Simulation summary

Zn$_2$SiO$_4$-III [Pnma] by hybrid DFT (HSE06) => total spin moment 0.00 μB per formula unit